crystal, symmetry, functional, remark, energy of formation [eV/atom]
Y5Ir3, P4/ncc, DFT (r2SCAN), -, -0.83
MgInSnBi, P4mm, DFT (r2SCAN), -, 0.00
chalcopyrite silver aluminium selenide, -, DFT (r2SCAN), -, -0.74
InSbO3, R3m, DFT (r2SCAN), -, -1.55
CaPtGaAl2, I4mm, hybrid DFT (HSE06), -, -0.81
Ni2AgSn, F-43m, LAK, doubtful: it includes the strain energy of another functional's geometry, 0.30
V3W2, I4/mmm, hybrid DFT (HSE06), -, -0.07
Pd8Cu2Te, C2/m, DFT (r2SCAN), -, -0.14